Computed values

r²SCAN+rVV10 predicts that K₆AlSb₃ (P2₁/m) has a mean Bader effective charge QB of K of 0.74 e, a mean Bader effective charge QB of Al of 1.47 e and a mean Bader effective charge QB of Sb of -1.96 e.